GaBeCuSe3 in Cm by r2SCAN with spin–orbit coupling (remark: The undoped crystal's own electrons and holes change the coefficient by 10 μV/K or more up to 10¹⁸ per cm³ at 900 K, and the second set's often at heavier doping and lower temperature too. Those values hang on the gap, and on giving electrons and holes the same relaxation time. r2SCAN usually makes a gap too narrow. HSE06 gives these bands a gap of 1.78 eV) → Seebeck coefficient α (undoped, direction of maximum σ, T = 600 K) -234 uV/K, Seebeck coefficient α (undoped, direction of maximum σ, T = 900 K) -175 uV/K, zero-doping Seebeck coefficient at 600 K in the second most conductive principal direction -732 uV/K, zero-doping Seebeck coefficient at 900 K in the second most conductive principal direction -524 uV/K, intrinsic thermopower along the third most conductive direction at 600 K -868 uV/K, intrinsic thermopower along the third most conductive direction at 900 K -616 uV/K
Pd4ZrAs2 in P4_2/mnm by r2SCAN → interband imaginary permittivity ε″ at 0.5 eV 56, interband imaginary permittivity ε″ at 0.75 eV 45, interband imaginary permittivity ε″ at 1 eV 38, interband imaginary permittivity ε″ at 1.25 eV 25, interband imaginary permittivity ε″ at 1.5 eV 22, interband imaginary permittivity ε″ at 2 eV 16
Sc2TaCo2 in Immm by r2SCAN → D(EF) with spin-orbit interaction 0.61 per eV per atom, cohesive energy including spin-orbit coupling 5.08 eV/atom
fluorite-type strontium chloride in Fm-3m by r2SCAN+D3 → highest Γ phonon frequency (with NAC) 232 cm-1, ωLO(q → 0) 232 cm-1; vs measured: zone-centre LO phonon = 223 cm⁻¹ (fluorite, single crystal, 300 K, infrared reflectivity)
Ag2SiP2 in I-42d by HSE06 → computed band gap 0.70 eV
Mn3Tl2Cl8 in C2/m by HSE06 → computed smallest valence-to-conduction band separation at the same k-point 4.82 eV, computed SOC-corrected band gap 4.48 eV
SnO2 (100) with a CaSb2O6 (11-20) overlayer by r2SCAN+rVV10 with HSE06 band edges → valence band step from the substrate to the film 0.01 eV, conduction band step from the substrate to the film 1.96 eV
GaFeMn2 in F-43m, -3% biaxial strain in (001), no Poisson relaxation by HSE06 → electronic DOS in a window of about ±0.2 eV centered on the Fermi energy 0.385 states/eV per atom, spin polarisation near the Fermi level -41.62 %, max. atomic spin moment ms 4.261 Bohr magnetons